Computed values

Formula & Space group & Functional & Remark & Result \\
\hline
2H-ScCuO$_{2}$ & - & HSE06 hybrid DFT & - & cell volume V 103.0 Å³; number of formula units Z 2 \\
CoRu$_{2}$Pd & P4/mmm & MACE-MPA-0 (machine-learned potential) & - & volume of the unit cell 53.89 Å³; number of atoms in the cell 4; volume per atom 13.47 Å³ \\
ZnGa2S4 & I-42d & r2SCAN meta-GGA & - & unit cell volume (28 atoms) 576.8 Å³; volume per atom 20.60 Å³ \\
AgAlOSe & R3m & SevenNet-0 (machine-learned potential) & - & unit cell volume (hexagonal axes) 229.5 Å³; number of atoms in the cell 12 \\
2H-SiGe & - & SCAN & - & unit cell volume 85.22 Å³; number of formula units Z 2; volume per atom 21.31 Å³ \\
W$_{3}$Co & Pm$\bar{3}$n & DFT-LDA & doubtful & unit cell volume 112.5 Å³; number of formula units Z 2 \\
Hf$_{6}$SnC & R$\bar{3}$ & PET-OMAD-S (machine-learned potential) & - & unit cell volume (hexagonal axes) 470.7 Å³; number of formula units Z 3 \\
ordered Ga$_{0.4}$Al$_{0.6}$P & R3m & DFT (PBEsol) & - & unit cell volume (hexagonal axes, 30 atoms) 609.6 Å³; volume per atom 20.32 Å³ \\
Rb$_{14}$Cu$_{12}$O$_{13}$ & Pm$\bar{3}$m & r2SCAN+U & - & unit-cell volume (Z = 1) 835.8 Å³ \\
Au$_{2}$AgIn & P4/mmm & HSE06 hybrid DFT & - & volume of the conventional unit cell 73.99 Å³; number of formula units Z 1; volume per atom 18.50 Å³ \\
Ca$_{3}$Ni$_{2}$O$_{6}$ & I4/mmm & r2SCAN meta-GGA & - & conventional cell volume 255.6 Å³; number of atoms in the cell 22; volume per atom 11.62 Å³ \\
Cu$_{2}$SnO$_{2}$Te & Imm2 & r2SCAN meta-GGA & - & volume of the conventional unit cell 206.1 Å³; number of atoms in the cell 12 \\
TiVO$_{3}$ & Pm$\bar{3}$m & PET-OMat-S (machine-learned potential) & not the ground state & unit cell volume 57.36 Å³; number of atoms in the cell 5 \\
V2OF5 & P1 & r2SCAN+U & - & cell volume V (Z = 3) 299.8 Å³ \\
NpPd$_{2}$Si$_{2}$ & I4/mmm & r2SCAN meta-GGA & not the ground state & unit cell volume 172.9 Å³; number of formula units Z 2; volume per atom 17.29 Å³ \\
Lu$_{2}$YPt$_{2}$ & C2/m & r2SCAN meta-GGA & - & unit cell volume 465.6 Å³; number of formula units Z 4 \\
La3FeO6 & Cmc21 & PBE+U & - & volume of the unit cell 644.0 Å³; number of formula units Z 4 \\
CaTh3CN3 & Pm-3m & HSEsol & - & volume of the unit cell (Z = 1) 136.2 Å³ \\
Sb$_{3}$AsS$_{3}$ & R3m & DFT (PBEsol) & - & unit-cell volume (hexagonal axes, Z = 3) 581.6 Å³; volume per atom 27.70 Å³ \\
NaFe$_{2}$VS$_{4}$ & Cm & r2SCAN+rVV10 & - & unit cell volume (16 atoms) 343.4 Å³ \\
CaLaGa$_{2}$Si$_{2}$ & P$\bar{3}$m1 & r2SCAN meta-GGA & - & unit cell volume (Z = 1) 132.6 Å³ \\
Y$_{4}$CoAg & C2/c & DFT (PBEsol) & - & unit-cell volume 589.5 Å³; number of atoms in the cell 24 \\
MnGe$_{2}$ & I4/mcm & DFT (PBEsol) & - & cell volume V (Z = 4) 169.2 Å³ \\
MgHgS2 & R3m & DFT (PBE) & - & cell volume V (hexagonal axes) 299.2 Å³; number of atoms in the cell 12 \\
Ta$_{3}$NbC$_{4}$ & Cmmm & r2SCAN meta-GGA & - & volume of the conventional unit cell 178.4 Å³; number of formula units Z 2 \\
Y$_{24}$Al$_{7}$IrO$_{48}$ & P1 & r2SCAN meta-GGA & - & volume of the unit cell 1050 Å³; number of formula units Z 1; volume per atom 13.13 Å³ \\
Rb2C2O4 & Pbam & r2SCAN+rVV10 & - & cell volume (Z = 2) 249.9 Å³ \\
La$_{4}$C$_{3}$ & I$\bar{4}$3d & SevenNet-l3i5 (machine-learned potential) & - & unit cell volume (Z = 4) 579.7 Å³; volume per atom 20.70 Å³ \\
VZnBr4 & C2/m & HSE06+D3(BJ) & not the ground state & cell volume (Z = 2) 292.7 Å³ \\
PtSi & P2$_{1}$3 & DFT (PBE) & - & cell volume V (Z = 4) 121.8 Å³; volume per atom 15.22 Å³ \\
Ta$_{2}$NiPdAl$_{2}$ & C2/m & SevenNet-l3i5 (machine-learned potential) & - & unit cell volume (12 atoms) 181.3 Å³; volume per atom 15.11 Å³ \\
K$_{2}$MgH$_{3}$F & Immm & r2SCAN+D4 & - & unit cell volume (Z = 2) 214.7 Å³ \\